First-principles data

β-Zr, (310) face, terminated by half a layer of Zr, with Zr beneath by DFT-r2SCAN → E$_{vac}$ − E$_F$ 3.4 eV [measured: Zr (Im-3m): work function = 4.13 eV (above the allotropic transition point)]
Hf$_5$Zn$_3$ in P4/mmm, #123, (110) face, film 11.3 angstroms in thickness by DFT-PBEsol → E$_{vac}$ − E$_F$ 4.2 eV
W$_3$GaAl$_3$Ge$_2$ in C2, #5, (001) face, film 20.0 angstroms in thickness by optPBE-vdW → E$_{vac}$ − E$_F$ 4.5 eV
Nb$_3$V$_5$ in Cmmm, #65, (100) face, film 7.8 angstroms in thickness by DFT-HSE06 → E$_{vac}$ − E$_F$ 3.7 eV
Ca$_5$Ag$_3$ in I4/mcm, #140, (101) face, terminated by half a layer of Ca, with Ca and Ag beneath by DFT-r2SCAN → E$_{vac}$ − E$_F$ 2.7 eV
Fe3Ga2 in R-3m, (11-20) surface, 6.1 Å film by HSE12 (remark: doubtful: the cells may be in different spin or electronic states, so their differences needn't come from the stated change) → E$_{vac}$ − E$_F$ 4.7 eV
SrAg2GeSi in I4mm, (001) surface, ending in half a plane of Ge over 2 Ag by DFT-r2SCAN → E$_{vac}$ − E$_F$ 4.4 eV
Fe$_4$Al$_3$ in I4/mmm, #139, (001) face by DFT-r2SCAN → E$_{vac}$ − E$_F$ 3.9 eV
SrNiSn$_3$ in I4mm, #107, (101) face, terminated by half a layer of Sr, with Sn and Sn beneath by DFT-r2SCAN → E$_{vac}$ − E$_F$ 3.0 eV
Sr2IrO3 in Immm, (100) surface, 3.6 Å film by r²SCAN+D3(BJ) (remark: doubtful) → E$_{vac}$ − E$_F$ 2.3 eV
CrB-type SrSi, (010) face, Sr-terminated, with Si beneath by DFT-r2SCAN → E$_{vac}$ − E$_F$ 1.6 eV
TaIrCo in P63/mmc, (10-10) surface, 11.0 Å film by N12 → E$_{vac}$ − E$_F$ 3.5 eV
La$_5$Ti$_5$O$_{17}$ in Pnnm, #58, (110) face, terminated by half a layer of O, with half a layer of O, Ti$_2$O$_3$ (out of Ti$_2$O$_4$), O, 2 La and Ti$_2$O$_4$ beneath by DFT-r2SCAN → E$_{vac}$ − E$_F$ 3.2 eV
Co$_7$Ga in Fm-3m, #225, (110) face, terminated by 4 Co, with Co$_3$Ga beneath by DFT-r2SCAN → E$_{vac}$ − E$_F$ 4.4 eV
AsP, Ge-on-As substitution in a sheet, 25% Ge-doped by HSEsol → E$_{vac}$ − E$_F$ 5.3 eV
AgCr$_2$Te$_4$ in Fd-3m, #227, (100) face, terminated by 2 Te, with 2 Cr beneath by r²SCAN+rVV10 → E$_{vac}$ − E$_F$ 5.4 eV
rock-salt LaAs in Fm-3m, (111) surface, ending in half a plane of As over La by r²SCAN+rVV10 → E$_{vac}$ − E$_F$ 4.9 eV
B82-Zr$_2$Al, (11-24) face by DFT-r2SCAN → E$_{vac}$ − E$_F$ 3.7 eV
VMo$_2$ in Cmcm, #63, (010) face, film 13.0 angstroms in thickness by DFT-PBEsol → E$_{vac}$ − E$_F$ 4.6 eV
MgRh2Ga in P63/mmc, (10-11) surface by DFT-r2SCAN → E$_{vac}$ − E$_F$ 4.1 eV
NbPdSi in Pnma, #62, (010) face, film 7.5 angstroms in thickness by DFT-PBEsol → E$_{vac}$ − E$_F$ 4.5 eV
Mo$_3$Mn in P4/mmm, #123, (114) face by DFT-r2SCAN → E$_{vac}$ − E$_F$ 4.1 eV
AgIn$_3$As$_2$Se$_2$ in P-4m2, #115, (101) face, Ag-terminated, with Se beneath by r²SCAN+rVV10 → E$_{vac}$ − E$_F$ 5.0 eV
Zr$_3$CoNi$_2$Al$_3$, (10-10)-oriented slab, thickness t ≈ 12 Å (ordered-cell indices) by DFT-r2SCAN → E$_{vac}$ − E$_F$ 3.7 eV